Computed values

YIn2GaN4 [I4/mmm] was studied in PET-OMAD-S (machine-learned potential), where its cell volume (16 atoms) equals 198.0 Å³.